We ran r²SCAN+rVV10 with HSE06 band edges on Sr vacancy in Ba2Sr3As4 (space group P21/c) (site 2a at 0 0 0, in the growth that favours it most) (remark: further charges may be stable) and found that its formation energy with Fermi level at valence band top (charge -2) is 2.10 eV. When a K atom occupying a Ba lattice site in orthorhombic BaGeOF4 (space group Pbcm) (optimal growth conditions for forming the defect) is calculated with r²SCAN with HSE06 band edges (remark: further charges may be stable), the formation energy with Fermi level at valence band top (charge 0) is 1.51 eV and the formation energy with Fermi level at valence band top (charge -1) is 3.24 eV. When a K self-interstitial in orthorhombic perovskite KCaF3 (optimal growth conditions for forming the defect) is calculated with r²SCAN with HSE06 band edges (remark: further charges may be stable), the formation energy with Fermi level at valence band top (charge +1) is -5.25 eV. When a Ti atom occupying a Ta lattice site in alumotantite (AlTaO4) (optimal growth conditions for forming the defect) is calculated with r²SCAN with HSE06 band edges (remark: further charges may be stable), the formation energy with Fermi level at valence band top (charge +1) is 2.18 eV, the formation energy with Fermi level at valence band top (charge 0) is 1.79 eV, the formation energy with Fermi level at valence band top (charge -1) is 2.87 eV and the formation energy with Fermi level at valence band top (charge -2) is 7.45 eV.